Computed values

Calculations on the V(Te) defect in magnesium cadmium telluride MgCd2Te3 (Cc) (position 4a, x/a = 0.37, y/b = 0.08, z/c = 0.12) with DD-RSH-CAM (remark: further charges may be stable) yield a transition level above valence band (+2/0) of 1.40 eV, a transition level below conduction band (+2/0) of 1.24 eV, a transition level above valence band (0/-2) of 2.24 eV and a transition level below conduction band (0/-2) of 0.39 eV.
With r²SCAN+rVV10, we obtain for UI2Br4 (P-1) a volume of 37.1 Å³/atom.
With HSE06 + spin-orbit coupling, we obtain for the yttrium gallium iodide YGaI (P-3m1) a undoped conductivity over relaxation time (300 K) of 21 ×10¹⁸ per Ω m s, a undoped conductivity over relaxation time (600 K) of 24 ×10¹⁸ per Ω m s and a undoped conductivity over relaxation time (900 K) of 28 ×10¹⁸ per Ω m s.
Calculations on NbYON2 (P1) with r²SCAN + spin-orbit coupling yield a valence spin splitting of 0.00 meV and a conduction spin splitting of 0.00 meV.
With r²SCAN+U shifted to the HSE06 gap, we obtain for the potassium lead uranium bromide KPb2UBr8 (P2/m) a theoretical onset above band gap of 0.25 eV, an onset of direct absorption at 10 per μm of 4.63 eV, a direct absorption at 589 nm of 0.00 per μm and an efficiency of an ideal solar cell 0.5 μm thick by direct absorption of 13.1 %.
With PET-OMAD-S (machine-learned potential), we obtain for Ga2PSb (Cm) a lowest optical phonon at the zone centre (negative if imaginary) of 45.98 cm⁻¹.
Calculations on the strontium hafnium phosphide SrHfP2 (R-3m) with hybrid DFT (HSE06) yield a magnetic moment of 0.00 μB/atom.
With PET-OMat-S+D3(BJ) (machine-learned potential), we obtain for a 2D sheet of Mo3W2S4Se6 (Cm) (thickness of 2 layers) a cleavage energy of 0.55 J/m2.
With r²SCAN+rVV10, we obtain for the silver palladium telluride AgPd2Te4 (Fd-3m) a field gradient Vzz (Ag) of 0.00 ×10²¹ V/m², a field gradient Vzz (Pd) of -2.47 ×10²¹ V/m², a field gradient's asymmetry (Pd) of 0.00, a quadrupole coupling size (Pd) of 39.4 MHz, a highest NQR line (Pd) of 11.8 MHz and a field gradient Vzz (Te) of -0.21 ×10²¹ V/m².
As measured, FeF3 (R-3c) has a refractive index of 1.54 (rhombohedral, single crystal, at 525 nm). With r²SCAN+U shifted to the HSE06 gap, we obtain for rhombohedral FeF3 a refractive index at long wavelengths of 1.58, an electronic permittivity of 2.49, a refractive index at 589 nm of 1.60, a birefringence at long wavelengths of 0.007, a birefringence at 589 nm of 0.008 and a Abbe number of 32.
With DFT (r2SCAN), we obtain for the Y-Fe-In compound Y4FeIn (C2/c) a density of 5.24 g/cm³.
Calculations on CsNCO (R3m) with SevenNet-0 (machine-learned potential) (remark: without LO-TO splitting) yield a highest zone-center phonon of 2139 cm-1.
Calculations on the potassium cerium actinium oxide K2CeAcO4 (P2/m) with r²SCAN+U yield an electrons per atom (filled shells, Ac 6d) of 1.1, a band centre from the valence band top (filled shells, Ac 6d) of -4.06 eV, an electrons per atom (filled shells, Ac 5f) of 0.4, a band centre from the valence band top (filled shells, Ac 5f) of -3.47 eV, an electrons per atom (filled shells, O 2p) of 4.9 and a band centre from the valence band top (filled shells, O 2p) of -3.62 eV.
Calculations on a (001) slab of Ag3SbSe2S2 (C2) (half a plane of Ag termination above Se) with r²SCAN+rVV10 yield a surface energy of 0.39 J/m2.
Calculations on Pd2Ga (Pnma) with DFT (r2SCAN) yield a ratio of the second-greatest to the greatest of the three principal plasma energies of 0.89, a share of sunlight that a flat surface absorbs of 37 %, a transmittance of daylight through a film 10 nm thick of 27 %, a plasmonic quality −ε1/ε2 at 300 nm of 0.01, a reflectance at 300 nm of 36 % and a contrast of the reflectance between polarisations at 300 nm of 5 points.
With DFT (r2SCAN), we obtain for the Hf-Cr-Rh compound Hf2CrRh (P4/mmm) a magnetic moment of 0.27 μB/atom.
Calculations on holes in Li2Si (R-3m) with HSE06 + spin-orbit coupling yield a Seebeck coefficient at 300 K (doping 1e+18 per cm³) of -3 μV/K, a Seebeck coefficient at 300 K (doping 1e+19 per cm³) of -3 μV/K, a Seebeck coefficient at 300 K (doping 1e+20 per cm³) of -3 μV/K and a Seebeck coefficient at 300 K (doping 1e+21 per cm³) of -3 μV/K.
With DFT (r2SCAN), we obtain for the silver zinc gallium fluoride AgZnGaF6 (P-31c) an energy above hull of 20 meV/atom, a cohesive energy of 3.79 eV/atom and a density of 4.85 g/cm³.
With hybrid DFT (HSE06), we obtain for the Nb-V-Co-Au compound Nb5VCoAu (Pmm2) a density of states within about 0.2 eV of the Fermi level of 0.833 states/eV per atom.
With MACE-MPA-0 (machine-learned potential), we obtain for the titanium vanadium silicide Ti2VSi2 (P4/mbm) (uniaxially strained by +1% along [110], zero transverse strain) a lowest optical phonon at the zone centre (negative if imaginary) of 121.6 cm⁻¹.
Calculations on Cs2NpPu2S6 (C2/m) with r²SCAN+rVV10 yield a mean Bader charge (Cs) of 0.82 e, a mean Bader charge (Np) of 2.02 e, a mean Bader charge (Pu) of 1.83 e and a mean Bader charge (S) of -1.22 e.
Calculations on the Si(V) defect in ScVO8Se2 (P2_1/c) with r²SCAN with HSE06 band edges yield a transition level above valence band (+1/0) of 1.07 eV, a transition level below conduction band (+1/0) of 2.88 eV, a transition level above valence band (0/-1) of 1.93 eV and a transition level below conduction band (0/-1) of 2.03 eV.
Calculations on the In(Cd) defect in CdCN2 (R-3m) (in equilibrium with the competing phases the host would decompose into) with r²SCAN with HSE06 band edges yield a formation energy with Fermi level at valence band top (charge +1) of -1.74 eV and a formation energy with Fermi level at valence band top (charge -1) of 3.54 eV.
With r²SCAN+rVV10, we obtain for As2Te (P-3m1) a formation energy of 0.05 eV/atom.